DFT-r2SCAN predicts that FeSn2Ge (space group #63) has a volume of the unit cell of 342.9 Å³ and a number of formula units Z of 4.